Computed values

cubic Fe$_{4}$VTi (F$\bar{4}$3m) | r2SCAN | ρ: 6.88 g cm⁻³
monoclinic Cu$_{2}$PtTi (P2$_{1}$/m) | r2SCAN | ρ: 11.13 g cm⁻³ | signed distance to the hull of all other phases (positive above): 70 meV atom⁻¹ | cohesive energy (E$_{coh}$): 4.98 eV/atom | D(E$_{F}$): 0.77 per eV per atom